DFT (LDA) run on α-TiAu finished: conventional cell volume = 64.30 Å³, number of atoms in the cell = 4
DFT-r2SCAN run on W₁₆Mo₁₅Sb (space group Immm) finished: conventional cell volume (64 atoms) = 1017 Å³
vdW-DF3-opt1 run on CaCd3O4 (space group Pm-3m) finished: conventional cell volume = 104.8 Å³, number of atoms in the cell = 8
DFT-r2SCAN run on BaCaPd2O5 (space group P21212) finished: conventional cell volume = 1098 Å³, number of atoms in the cell = 72, volume per atom = 15.25 Å³
DFT-r2SCAN run on Ca₃PrPd₄ (space group P4/mmm) finished: conventional cell volume (8 atoms) = 178.1 Å³, volume per atom = 22.26 Å³
DFT-r2SCAN run on CuGa₃As₂Te₂ (space group P4̄m2) finished: conventional cell volume (8 atoms) = 199.7 Å³, volume per atom = 24.96 Å³
SOGGA11-X run on CdHg₂Te₃ (space group Cmc2₁) finished: conventional cell volume = 868.7 Å³, number of formula units Z = 4, volume per atom = 36.19 Å³
PET-OMat-S (machine-learned potential) run on PdNi₃GeSi (space group P3m1) finished: conventional cell volume = 73.93 Å³, number of formula units Z = 1
PET-OMat-S (machine-learned potential) run on Co2Ge3Si (space group Aem2) finished: conventional cell volume = 339.7 Å³, number of atoms in the cell = 24
r2SCAN+U run on Sr₃GaWO₇ (space group I4mm) finished: conventional cell volume = 321.4 Å³, number of formula units Z = 2
MACE-MPA-0 (machine-learned potential) run on TiC₃O₈ (space group C2/m) finished: conventional cell volume = 235.4 Å³, number of formula units Z = 2
DFT-PBEsol run on ordered Si₁.₅Ge₀.₅C (space group Imm2) finished: conventional cell volume (12 atoms) = 155.0 Å³
DFT-r2SCAN run on Y₂Pt₃GaAl₄ (space group P4̄m2) finished: conventional cell volume = 184.2 Å³, number of formula units Z = 1
DFT-PBE run on Fe₃Ni₂ (space group C2/m) finished: conventional cell volume = 114.5 Å³, number of atoms in the cell = 10, volume per atom = 11.45 Å³
PET-OMAD-S (machine-learned potential) run on PdAl₂Se₄ (space group P4̄2m) finished: conventional cell volume = 163.6 Å³, number of atoms in the cell = 7, volume per atom = 23.38 Å³
GFN1-xTB (tight binding) run on AlB₃As₄ (space group Imm2) (remark: doubtful: it relaxed to a cell whose proportions differ from the given one's by over 8%) finished: conventional cell volume (Z = 2) = 266.5 Å³
r2SCAN+rVV10 run on molybdenum difluoride dioxide (space group Fmm2) finished: conventional cell volume = 252.0 Å³, number of formula units Z = 4
DFT-r2SCAN run on KMgBi (space group P4/nmm) finished: conventional cell volume = 201.9 Å³, number of formula units Z = 2
DFT-HSE06 run on Li₂HgZnSb₂ (space group P4̄m2) finished: conventional cell volume = 133.7 Å³, number of atoms in the cell = 6
DFT-PBEsol run on Mn₂Fe₂Co₃ (space group R3m) finished: conventional cell volume (hexagonal axes, Z = 3) = 219.8 Å³
MACE-MPA-0 (machine-learned potential) run on PtSbS (space group P2₁3) finished: conventional cell volume (12 atoms) = 243.9 Å³
rigid-ion Morse (force field) run on beta-quartz silica finished: conventional cell volume = 124.6 Å³, number of formula units Z = 3, volume per atom = 13.85 Å³
r2SCAN+rVV10 run on CsCuO (space group Cmcm) finished: conventional cell volume (Z = 4) = 302.3 Å³, volume per atom = 25.19 Å³
DFT-r2SCAN run on MoTiCSi (space group R3m) finished: conventional cell volume (hexagonal axes) = 156.6 Å³, number of formula units Z = 3